Simulation summary

Rb3Cu2F7 (I4/mmm); r2SCAN+U; magnetic moment: 0.00 μB per formula unit
tetragonal cerium vanadate (I4<sub>1</sub>/amd); r2SCAN0 (remark: in its own antiferromagnetic order); M<sub>tot</sub>: 0.00 μB per formula unit
Cu<sub>4</sub>MnTe<sub>4</sub> (I-42m); r2SCAN; total magnetic moment: 3.66 μB/formula unit
1T-TiS2 (P-3m1); optB86b-vdW; net moment: 0.00 μB/formula unit
Pu<sub>3</sub>Sb (Pm-3m); r2SCAN+rVV10; total magnetic moment: 18.54 μB/formula unit
ZrMoNi<sub>2</sub>Ge<sub>4</sub> (P4mm); LDA; net moment per formula unit: 0.00 μB
Be<sub>3</sub>TiO<sub>5</sub> (P2<sub>1</sub>); r2SCAN; total magnetic moment per formula unit: 0.00 μB
Co<sub>3</sub>MnF<sub>12</sub> (P-1); HSE06; magnetic moment per formula unit: 6.00 μB